First-principles data

P42/mnm IrO2(101) on P42/mnm GeO2(101), fit 2; r2SCAN+rVV10; shortest interfacial contact distance 1.89 Å; interfacial dipole energy -0.804 eV
Cmcm SrSn(001)/I-42m NiSi3P4(101); r2SCAN+rVV10; shortest interfacial contact distance 2.54 Å; interfacial dipole energy -2.06 eV
Fm-3m HoS(100)/Fm-3m MgO(100); r2SCAN+rVV10; shortest interfacial contact distance 2.51 Å; interfacial dipole energy 1.07 eV
I4/mmm TiAl3(112)/P3121 GaPO4(10-10); r2SCAN+rVV10; shortest interfacial contact distance 1.89 Å; interfacial dipole energy 0.26 eV
F-43m BeS(110)/I-42d SiO2(110); r2SCAN+rVV10; shortest interfacial contact distance 1.47 Å
Fm-3m Rh(100)/I4/mmm Ba3In2O6(001); r2SCAN+rVV10; shortest interfacial contact distance 2.14 Å; interfacial dipole energy 2.41 eV
Pm-3m NbRh3(110)/F-43m BeTe(110); r2SCAN+rVV10; shortest interfacial contact distance 2.15 Å; interfacial dipole energy -0.58 eV
Im-3m Nb(110)/Imma NiFe2O4(100) [spinel (110)]; r2SCAN+rVV10; shortest interfacial contact distance 2.07 Å; interfacial dipole energy -0.595 eV
Fm-3m LiBr(100)/Fd-3m Si(100), fit 2; r2SCAN+rVV10; shortest interfacial contact distance 2.49 Å; interfacial dipole energy -1.04 eV
Pm-3m ThTe(100)/R-3m KNdS2(10-14); r2SCAN+rVV10; shortest interfacial contact distance 2.86 Å; interfacial dipole energy 1.42 eV
R-3m RbErO2(10-14)/Fd-3m C(110); r2SCAN+rVV10; shortest interfacial contact distance 1.45 Å
Fm-3m Pd(100) on P63cm GdInO3(10-10); r2SCAN+rVV10; shortest interfacial contact distance 2.06 Å; interfacial dipole energy 1.25 eV
Pmmn RuB2(110)/P42/mnm SnO2(110), fit 2; r2SCAN+rVV10; shortest interfacial contact distance 1.44 Å; interfacial dipole energy -0.589 eV
I4/mmm WSi2(001)/P42/mmc PtS(101); r2SCAN+rVV10; shortest interfacial contact distance 2.21 Å; interfacial dipole energy -0.79 eV
P-3m1 HfTe2(0001)/I-42d CdGeAs2(110); r2SCAN+rVV10; shortest interfacial contact distance 3.56 Å; interfacial dipole energy -0.01 eV
Fd-3m PrPt2(100)/I-42m Ag2ZnSnS4(001); r2SCAN+rVV10; shortest interfacial contact distance 2.75 Å; interfacial dipole energy -1.64 eV